{"compound": "PuBr₂", "space_group": "P3̄m1", "method": "r2SCAN+rVV10", "energy above hull [meV/atom]": 37, "cohesive energy [eV/atom]": 4.00, "states at Fermi level [per eV per atom]": 0.41, "unenhanced Sommerfeld coefficient [mJ/(mol K²)]": 2.88, "density [g/cm³]": 7.35, "formation energy with spin-orbit coupling [eV/atom]": -1.722}
{"compound": "PtNi₃", "space_group": "Pmmm", "method": "r2SCAN", "energy above hull [meV/atom]": 34, "cohesive energy [eV/atom]": 4.97, "states at Fermi level [per eV per atom]": 1.22, "unenhanced Sommerfeld coefficient [mJ/(mol K²)]": 11.48, "density [g/cm³]": 12.93, "formation energy with spin-orbit coupling [eV/atom]": -0.054}
{"compound": "Mn₃WHf₂", "space_group": "R3̄m", "method": "r2SCAN", "energy above hull [meV/atom]": 70, "cohesive energy [eV/atom]": 5.18, "states at Fermi level [per eV per atom]": 0.43, "unenhanced Sommerfeld coefficient [mJ/(mol K²)]": 6.06, "density [g/cm³]": 12.58, "formation energy with spin-orbit coupling [eV/atom]": -0.118}
{"compound": "V2IrC", "space_group": "R-3m", "method": "r2SCAN", "energy above hull [meV/atom]": 33, "cohesive energy [eV/atom]": 6.62, "states at Fermi level [per eV per atom]": 0.75, "unenhanced Sommerfeld coefficient [mJ/(mol K²)]": 7.12, "density [g/cm³]": 11.13, "formation energy with spin-orbit coupling [eV/atom]": -0.599}
{"compound": "Zr4GaGe3", "space_group": "Pm", "method": "r2SCAN", "energy above hull [meV/atom]": 0.0, "cohesive energy [eV/atom]": 5.52, "states at Fermi level [per eV per atom]": 0.42, "unenhanced Sommerfeld coefficient [mJ/(mol K²)]": 8.00, "density [g/cm³]": 7.18}
{"compound": "PtLuP", "space_group": "P6̄m2", "method": "r2SCAN", "energy above hull [meV/atom]": 0.0, "cohesive energy [eV/atom]": 5.88, "states at Fermi level [per eV per atom]": 0.32, "unenhanced Sommerfeld coefficient [mJ/(mol K²)]": 2.28, "density [g/cm³]": 12.22, "formation energy with spin-orbit coupling [eV/atom]": -1.406}
{"compound": "Ni₂Sc₂Ca", "space_group": "P4/mbm", "method": "r2SCAN", "energy above hull [meV/atom]": 191, "cohesive energy [eV/atom]": 4.07, "states at Fermi level [per eV per atom]": 0.75, "unenhanced Sommerfeld coefficient [mJ/(mol K²)]": 8.80, "density [g/cm³]": 4.26}
{"compound": "VNi5", "space_group": "C2/m", "method": "r2SCAN", "energy above hull [meV/atom]": 21, "cohesive energy [eV/atom]": 4.78, "states at Fermi level [per eV per atom]": 0.94, "unenhanced Sommerfeld coefficient [mJ/(mol K²)]": 13.32, "density [g/cm³]": 8.90}
{"compound": "CrAg₃Br₂Cl₆", "space_group": "C2/m", "method": "r2SCAN+U", "energy above hull [meV/atom]": 47, "states at Fermi level [per eV per atom]": 0.36, "unenhanced Sommerfeld coefficient [mJ/(mol K²)]": 10.1, "density [g/cm³]": 4.34}
{"compound": "InAg₄Y", "space_group": "F4̄3m", "method": "r2SCAN", "energy above hull [meV/atom]": 20, "cohesive energy [eV/atom]": 3.25, "states at Fermi level [per eV per atom]": 0.06, "unenhanced Sommerfeld coefficient [mJ/(mol K²)]": 0.90, "density [g/cm³]": 8.79}
{"compound": "Rh₆CrTa", "space_group": "P4/mmm", "method": "r2SCAN", "energy above hull [meV/atom]": 33, "cohesive energy [eV/atom]": 5.88, "states at Fermi level [per eV per atom]": 0.74, "unenhanced Sommerfeld coefficient [mJ/(mol K²)]": 14.00, "density [g/cm³]": 12.58, "formation energy with spin-orbit coupling [eV/atom]": -0.368}
{"compound": "Mn₂Ce₅B₆", "space_group": "R3̄m", "method": "r2SCAN", "energy above hull [meV/atom]": 0.0, "cohesive energy [eV/atom]": 5.32, "states at Fermi level [per eV per atom]": 0.82, "unenhanced Sommerfeld coefficient [mJ/(mol K²)]": 25.0, "density [g/cm³]": 7.00}
{"compound": "Ca4IrZn", "space_group": "C2/c", "method": "r2SCAN", "energy above hull [meV/atom]": 24, "cohesive energy [eV/atom]": 3.10, "states at Fermi level [per eV per atom]": 0.55, "unenhanced Sommerfeld coefficient [mJ/(mol K²)]": 7.74, "density [g/cm³]": 4.00, "formation energy with spin-orbit coupling [eV/atom]": -0.269}
{"compound": "Zn₅Rh₂", "space_group": "Pbam", "method": "r2SCAN", "energy above hull [meV/atom]": 0.0, "cohesive energy [eV/atom]": 3.02, "states at Fermi level [per eV per atom]": 0.33, "unenhanced Sommerfeld coefficient [mJ/(mol K²)]": 5.39, "density [g/cm³]": 8.71}
{"compound": "Ga₂Co₄MnV", "space_group": "R3̄m", "method": "r2SCAN", "energy above hull [meV/atom]": 0.0, "cohesive energy [eV/atom]": 4.36, "states at Fermi level [per eV per atom]": 0.38, "unenhanced Sommerfeld coefficient [mJ/(mol K²)]": 7.12, "density [g/cm³]": 8.53}
{"compound": "GaCoFe₂", "space_group": "P4/mmm", "method": "r2SCAN", "energy above hull [meV/atom]": 53, "cohesive energy [eV/atom]": 4.36, "states at Fermi level [per eV per atom]": 0.43, "unenhanced Sommerfeld coefficient [mJ/(mol K²)]": 4.08, "density [g/cm³]": 8.30}